Simulation summary

| Formula | Method | Remark | Result |
|---|---|---|---|
| P6₃/mmc zinc(0001)/I4mm BST50(110) [perovskite (100)] stack | r2SCAN+rVV10 | this method failed a lab check: work of separation | work of separation 0.66 J/m² |
| R-3m GaGeTe(0001) on P21/c Ba3As14(011) | r2SCAN+rVV10 | - | work of separation 0.10 J/m²; shortest distance across 3.34 Å; interface dipole 0.05 eV |
| P-4m2 InGaP₂(112) [zincblende (110)]/F-43m beryllium telluride (110) stack | r2SCAN+rVV10 | - | work of separation 1.52 J/m²; shortest distance across 2.13 Å; interface dipole 0.02 eV |
| P4/nmm thulium oxyiodide (001)/I4/mmm bismuth oxyselenide (101) stack | r2SCAN+rVV10 | - | work of separation 0.270 J/m²; shortest distance across 3.48 Å; interface dipole -0.103 eV |
| Pnma zirconium(IV) nitride (100)/P-31m cadmium metaarsenate (10-10) stack | r2SCAN+rVV10 | - | work of separation 1.68 J/m²; shortest distance across 1.78 Å; interface dipole -2.08 eV |
| P4/mmm iron palladium (100)/R-3m Ba₃P₂O₈(01-15) stack, lattice match 2 | r2SCAN+rVV10 | this method failed a lab check: work of separation | work of separation 1.05 J/m² |
| Pm-3m ruthenium aluminide (110)/Pm-3m LaPd₃(110) stack | r2SCAN+rVV10 | - | work of separation 3.72 J/m²; shortest distance across 2.51 Å; contact potential 0.600 eV |
| R-3m bismuth selenide (0001)/R-3m cadmium cyanamide (01-12) stack | r2SCAN+rVV10 | - | work of separation 0.38 J/m²; shortest distance across 2.99 Å; interface dipole -0.32 eV |
| Pnma dicobalt silicide (100)/I-42d CaGeN₂(100) stack | r2SCAN+rVV10 | this method failed a lab check: work of separation | work of separation 3.57 J/m² |
| Fd-3m ZnFe2O4(110) on Pnma LaScO3(001) | r2SCAN+rVV10 | - | work of separation 2.42 J/m²; shortest distance across 1.89 Å; interface dipole 1.45 eV |
| R-3m bismuth telluride (0001)/P-3m1 GST(0001) stack | r2SCAN+rVV10 | - | work of separation 0.33 J/m²; shortest distance across 3.92 Å |
| nickel monoaluminide (110)/O-terminated PtCoO₂(0001) interface | r2SCAN+rVV10 | this method failed its lab check | work of separation 3.31 J/m²; work of adhesion (at most twice the metal's surface energy) 3.31 J/m²; contact angle 49 degrees |
| Fm-3m nickel(100)/P4/nmm bismuth oxyfluoride (001) stack | r2SCAN+rVV10 | this method failed a lab check: work of separation | work of separation 0.965 J/m² |
| Fm-3m lead sulfide (100)/Amm2 barium titanate (100) stack | r2SCAN+rVV10 | - | work of separation 1.41 J/m²; shortest distance across 2.57 Å; interface dipole -0.54 eV |
| P63/mmc InSe(0001) on Fm-3m K2O(111) | r2SCAN+rVV10 | - | work of separation 0.292 J/m²; shortest distance across 3.24 Å; interface dipole 2.02 eV |
| Fd-3m lanthanum stannate (100)/Fm-3m manganese selenide (100) stack | r2SCAN+rVV10 | - | work of separation 0.96 J/m²; shortest distance across 2.00 Å; interface dipole 0.07 eV |
| Pmc21 AlGaN2(110) [wurtzite (10-10)] on I4/mcm RbN3(100) | r2SCAN+rVV10 | - | work of separation 0.85 J/m²; shortest distance across 1.98 Å; interface dipole 1.93 eV |
| Pnma Ca₃SiO(110)/F-43m beryllium sulfide (111)A stack, lattice match 3 | r2SCAN+rVV10 | - | work of separation 0.972 J/m²; shortest distance across 2.17 Å; interface dipole -0.523 eV |
| P6₃mc lead iodide (0001)/R-3c alumina(01-12) stack, lattice match 2 | r2SCAN+rVV10 | - | work of separation 0.265 J/m²; shortest distance across 3.24 Å; interface dipole -0.129 eV |
| Pnma germanium monosulfide (100)/P6₃/mmc molybdenum disulfide (0001) stack | r2SCAN+rVV10 | - | work of separation 0.419 J/m²; shortest distance across 3.28 Å; interface dipole -0.138 eV |
| P6₃/mcm Zr₅Ge₃(10-10)/R-3c LaCuO₃(01-12) stack, lattice match 2 | r2SCAN+rVV10 | - | work of separation 8.02 J/m²; shortest distance across 1.96 Å; contact potential -2.78 eV |
| Fm-3m aluminum(100)/Pnnm chromium tetraboride (101) stack | r2SCAN+rVV10 | - | work of separation 2.58 J/m²; shortest distance across 2.24 Å; contact potential -1.05 eV |
| P4₂/mnm nickel fluoride (110)/F-43m aluminum antimonide (110) stack | r2SCAN+rVV10 | - | work of separation 0.60 J/m²; shortest distance across 1.83 Å; interface dipole 0.55 eV |
| C2/m Nb₂Se(001)/P4₂/nmc zirconia(001) stack | r2SCAN+rVV10 | this method failed a lab check: work of separation | work of separation 1.01 J/m² |
| Ag(111) on TiSi2(111) (C54 structure) | r2SCAN+rVV10 | - | work of separation 1.71 J/m²; work of adhesion (at most twice the metal's surface energy) 1.71 J/m²; contact angle 68 degrees; spacing 1.89 Å |
| Fm-3m YSe(100) on P-4m2 AlInAs2(001) [zincblende (100)] | r2SCAN+rVV10 | this method failed a lab check: work of separation | work of separation 1.17 J/m² |
| tungsten(110)/TiAl-terminated Ti₃AlN(001) interface | r2SCAN+rVV10 | - | work of separation 4.19 J/m²; work of adhesion (at most twice the metal's surface energy) 4.19 J/m²; contact angle 86 degrees; spacing 2.24 Å |
| Pnnm osmium diantimonide (110)/P-4m2 AlInP₂(112) [zincblende (110)] stack | r2SCAN+rVV10 | - | work of separation 1.19 J/m²; shortest distance across 2.50 Å; interface dipole -0.49 eV |
| P-3m1 SrMg₂Bi₂(0001)/I-42d magnesium germanium arsenide (110) stack | r2SCAN+rVV10 | - | work of separation 0.72 J/m²; shortest distance across 2.51 Å; interface dipole -1.12 eV |
| F-43m aluminum phosphide (100)/Fm-3m sodium hydride (100) stack | r2SCAN+rVV10 | - | work of separation 1.10 J/m²; shortest distance across 1.68 Å; interface dipole 2.50 eV |
| Pmmn Cu₃Sn(001)/F-43m beryllium telluride (100) stack | r2SCAN+rVV10 | this method failed a lab check: work of separation | work of separation 0.92 J/m² |
| Im-3m tungsten(110)/P6₃/mmc Ta₄AlC₃(0001) stack | r2SCAN+rVV10 | - | work of separation 5.51 J/m²; shortest distance across 2.66 Å; contact potential 0.0869 eV |